formula; theory; ideal work of separation [J m-2]; minimum atom–atom distance between film and substrate [Å]; CPD [eV]
cubic ScPt3 (110) on top of cubic LaPb3 (110); r2SCAN+rVV10; 3.02; 2.69; 1.49